With r2SCAN+rVV10, we obtain for a strontium(101̄0)/SrIn₂P₂(0001) stack a shortest film–substrate distance of 3.28 angstrom and a potential step due to the interface dipole of -1.71 eV.
With r2SCAN+rVV10, we obtain for a Ti₂AlN(0001)/SrAgP(0001) stack a shortest film–substrate distance of 2.43 angstrom and a potential step due to the interface dipole of 0.61 eV.
Calculations on Cmc21 Ca3Ti2O7(100) on P-4m2 Si3Ge(110) [diamond structure (100)] with r2SCAN+rVV10 yield a shortest film–substrate distance of 1.68 angstrom and a potential step due to the interface dipole of -3.51 eV.
Calculations on a trimolybdenum silicide (111)/BaMg₂P₂(0001) stack with r2SCAN+rVV10 yield a shortest film–substrate distance of 2.50 angstrom and a potential step due to the interface dipole of 1.23 eV.
Calculations on P21/m HfTe3(10-1) on R-3m AgScO2(01-12) with r2SCAN+rVV10 yield a shortest film–substrate distance of 2.07 angstrom and a potential step due to the interface dipole of 0.47 eV.
Calculations on an Ag₂BaS₂(0001)/silica(110) [I4̄2d] stack with r2SCAN+rVV10 yield a shortest film–substrate distance of 2.15 angstrom.
With r2SCAN+rVV10, we obtain for Fm-3m BaF2(110) on Pn-3m Cu2O(110) a shortest film–substrate distance of 2.08 angstrom.
Calculations on an aluminum(100)/lanthanum stannate (100) stack with r2SCAN+rVV10 yield a shortest film–substrate distance of 1.77 angstrom.
Calculations on Cmcm YBO3(100) on I-42m Ag2ZnSnS4(103) with r2SCAN+rVV10 yield a shortest film–substrate distance of 1.95 angstrom.
With r2SCAN+rVV10, we obtain for a BaNb₄O₆(001)/lead selenide (100) stack a shortest film–substrate distance of 2.72 angstrom.
Calculations on a zirconium tritelluride (001)/BaAgP(112̄0) stack, coincidence cell 2 with r2SCAN+rVV10 yield a shortest film–substrate distance of 2.64 angstrom and a potential step due to the interface dipole of 1.51 eV.
With r2SCAN+rVV10, we obtain for a ZrMo₂(110)/boron phosphide (110) stack a shortest film–substrate distance of 2.17 angstrom and a potential step due to the interface dipole of -0.98 eV.
With r2SCAN+rVV10, we obtain for P42/mnm IrO2(100) on R3m Sb2TeSe2(0001) a shortest film–substrate distance of 2.01 angstrom.
With r2SCAN+rVV10, we obtain for a dicobalt silicide (001)/magnesium cyanamide (112̄0) stack a shortest film–substrate distance of 2.02 angstrom and a potential step due to the interface dipole of 1.09 eV.
Calculations on P63/mmc PdTe(10-10) on P213 RuSi(110) with r2SCAN+rVV10 yield a shortest film–substrate distance of 2.32 angstrom and a potential step due to the interface dipole of -0.252 eV.
Calculations on a zirconium disilicide (001)/titanium dioxide (112) [I4₁/amd] stack with r2SCAN+rVV10 yield a shortest film–substrate distance of 1.69 angstrom and a potential step due to the interface dipole of -0.856 eV.
Calculations on a ZrRu(110)/K₂HgO₂(001) stack with r2SCAN+rVV10 yield a shortest film–substrate distance of 2.06 angstrom and a potential step due to the interface dipole of 2.47 eV.
Calculations on an yttrium hexaboride (110)/calcium peroxide (001) stack with r2SCAN+rVV10 yield a shortest film–substrate distance of 1.29 angstrom and a potential step due to the interface dipole of 1.12 eV.
Calculations on P-6m2 TaN(11-20) on P21/c BaO2H2(001) with r2SCAN+rVV10 yield a shortest film–substrate distance of 1.95 angstrom and a potential step due to the interface dipole of 4.30 eV.
With r2SCAN+rVV10, we obtain for a ruthenium(101̄0)/iridium triarsenide (100) stack a shortest film–substrate distance of 2.36 angstrom and a potential step due to the interface dipole of -0.31 eV.
With r2SCAN+rVV10, we obtain for a palladium silicide (101̄0)/Pd₇Se₄(110) stack a shortest film–substrate distance of 2.32 angstrom.
Calculations on a lithium chloride (100)/NiSi₃P₄(100) stack, coincidence cell 2 with r2SCAN+rVV10 yield a shortest film–substrate distance of 2.73 angstrom and a potential step due to the interface dipole of 0.0565 eV.
With r2SCAN+rVV10, we obtain for a titanium nitride (100)/strontium titanate (100) stack, coincidence cell 2 a shortest film–substrate distance of 1.98 angstrom and a potential step due to the interface dipole of -1.15 eV.
With r2SCAN+rVV10, we obtain for a palladium monotelluride (0001)/ZnPtF₆(011̄2) stack a shortest film–substrate distance of 2.80 angstrom.
Calculations on Fd-3m C(100) on I4mm BaSrTi2O6(110) [perovskite (100)] with r2SCAN+rVV10 yield a shortest film–substrate distance of 1.41 angstrom.
Calculations on Pm-3m ScPt(110) on P-421m BaSe3(101) with r2SCAN+rVV10 yield a shortest film–substrate distance of 2.47 angstrom and a potential step due to the interface dipole of -0.554 eV.
Calculations on a TiIr₃(100)/tantalum arsenide (001) stack with r2SCAN+rVV10 yield a shortest film–substrate distance of 2.44 angstrom.
With r2SCAN+rVV10, we obtain for I4/mcm W5Si3(110) on Pnma SrV2O6(001) a shortest film–substrate distance of 1.74 angstrom and a potential step due to the interface dipole of 0.00 eV.
Calculations on a MgPd(110)/barium indate (100) stack with r2SCAN+rVV10 yield a shortest film–substrate distance of 1.85 angstrom and a potential step due to the interface dipole of -0.159 eV.
With r2SCAN+rVV10, we obtain for an osmium(101̄0)/Sr₄As₂O(110) stack a shortest film–substrate distance of 2.56 angstrom and a potential step due to the interface dipole of 4.29 eV.
With r2SCAN+rVV10, we obtain for a copper dialuminide (110)/germanium monosulfide (100) stack a shortest film–substrate distance of 2.42 angstrom and a potential step due to the interface dipole of 0.17 eV.
Calculations on P3221 SiO2(10-10) on Pnma SrTa2O6(100) with r2SCAN+rVV10 yield a shortest film–substrate distance of 1.62 angstrom.